First-principles data

monoclinic ordered BaAg3In0.5Al0.5 (No. 12) by DFT (r2SCAN) => mean Bader basin volume (Ba) 30.4 Å³, mean Bader basin volume (Ag) 26.8 Å³, mean Bader basin volume (In) 27.8 Å³, mean Bader basin volume (Al) 14.1 Å³
hexagonal CuEuAs (No. 194) by DFT (r2SCAN) => highest phonon frequency 235 cm-1, mean phonon frequency 128 cm-1, Debye temperature of the mean phonon frequency 245 K, widest phonon gap 22 cm-1, zero point energy 23.8 meV/atom, isochoric specific heat at 298 K 0.248 J/(g K)
tetragonal CoLaC2 (No. 129) by DFT (r2SCAN) => density 7.122 g/cm³, mean distance to the nearest neighbour 1.888 Å, lattice constant a 3.755 Å, lattice constant c 7.339 Å, mean distance from the La site to its 5 nearest neighbours 2.657 Å
monoclinic In2MnI4 (No. 11) by r²SCAN+U+rVV10 => volume 39.3 Å³ per atom
monoclinic AlCoSi (No. 11) by DFT (r2SCAN) => shortest distance from Si to its first shell of neighbours 2.248 Å, longest distance from Si to its first shell of neighbours 2.806 Å
hexagonal GaMgSm (No. 189), hole carriers by r²SCAN + spin-orbit coupling (remark: The undoped crystal's own electrons and holes change the coefficient by 10 μV/K or more up to 10²⁰ per cm³ at 300 K, up to 10²¹ at 600 K and up to 10²¹ at 900 K, and the second set's often at heavier doping and lower temperature too. Those values, of which some even have their sign reversed, hang on the overlap, and on giving electrons and holes the same relaxation time. r2SCAN can close a real gap. In the DFT code and without spin-orbit coupling, HSE06 gives these bands no gap) => Seebeck coefficient at 300 K (doping 1e+18 per cm³) -26 μV/K, Seebeck coefficient at 300 K (doping 1e+19 per cm³) -26 μV/K, Seebeck coefficient at 300 K (doping 1e+20 per cm³) -22 μV/K, Seebeck coefficient at 300 K (doping 1e+21 per cm³) 21 μV/K
TaN(10-11) (P-62m) contact to CuBSe2(101) by r²SCAN+rVV10 with HSE06 band edges (remark: this method failed a lab check: a barrier's change between two metals on one substrate) => electron barrier 1.68 eV, hole barrier 0.66 eV
orthorhombic SnPd4Y (No. 55) by DFT (r2SCAN) => mean Bader charge (Y) 1.82 e, mean Bader charge (Pd) -0.58 e, mean Bader charge (Sn) 0.50 e
Sr5Ca3Si4 (Pm) by r²SCAN + spin-orbit coupling (remark: The undoped crystal's own electrons and holes change the coefficient by 10 μV/K or more up to 10¹⁸ per cm³ at 600 K and up to 10¹⁹ at 900 K, and the second set's often at heavier doping and lower temperature too. Those values, of which some even have their sign reversed, hang on the gap, and on giving electrons and holes the same relaxation time. r2SCAN usually makes a gap too narrow. HSE06 gives these bands a gap of 0.84 eV) => undoped Seebeck coefficient (best conducting, 600 K) -405 μV/K, undoped Seebeck coefficient (best conducting, 900 K) -299 μV/K, undoped Seebeck coefficient (second, 900 K) -96 μV/K, undoped Seebeck coefficient (third, 600 K) -540 μV/K, undoped Seebeck coefficient (third, 900 K) -396 μV/K
monoclinic Ga5In4Ag (No. 5) by hybrid DFT (HSE06) => calculated band gap 0.00 eV
triclinic Pt2PbO4 (No. 2) by hybrid DFT (HSE06) => calculated band gap 0.00 eV
tetragonal MoCdTeO6 (No. 113), conduction electrons by r²SCAN + spin-orbit coupling => Seebeck coefficient at 900 K (doping 1e+18 per cm³) -799 μV/K, Seebeck coefficient at 900 K (doping 1e+19 per cm³) -600 μV/K, Seebeck coefficient at 900 K (doping 1e+20 per cm³) -402 μV/K, Seebeck coefficient at 900 K (doping 1e+21 per cm³) -203 μV/K
trigonal Pd6BP (No. 163) by DFT (r2SCAN) => unscreened plasma energy of free electrons 3.11 eV, plasmonic quality −ε1/ε2 at 633 nm 0.19, sunlight absorbed by an opaque piece 44 %, daylight through a 10 nm film 32 %, width of hyperbolic range 0.00 eV, mean interband ε2 from 800 to 2500 nm 38
Ba2HfSe2S2 (I4/mmm) by HSE06 + spin-orbit coupling => undoped Seebeck coefficient (600 K) -597 μV/K, undoped Seebeck coefficient (900 K) -475 μV/K
hexagonal Nb3N (No. 187), on the lattice of Re3N by DFT (r2SCAN) => density of states within about 0.2 eV of the Fermi level 0.708 states/eV per atom, mean Fermi velocity 4.031 10⁵ m/s
hexagonal In2RhLa6 (No. 189) by DFT (r2SCAN) => magnetic moment 0.00 μB per atom